Compound & Symmetry & Theory & Result \\
\hline
Li2Nb(PO4)2 & Pnnm & DFT-r2SCAN & nearest-neighbour P–O distance 1.49 Å; nearest-neighbour Li–O distance 1.80 Å; nearest-neighbour Nb–O distance 2.00 Å \\
Heusler Ni2VGa & - & DFT-r2SCAN & Bader volume averaged over Ni sites 12.6 Å3; Bader volume averaged over V sites 9.7 Å3; Bader volume averaged over Ga sites 12.4 Å3 \\